With r2SCAN meta-GGA, we obtain for Ag₁₁Sb₃ in Amm2 a DOS(EF) of 0.18 per eV per atom.

Calculations on Y₂CoAu in P4/mmm with r2SCAN meta-GGA yield a DOS(EF) of 0.50 per eV per atom.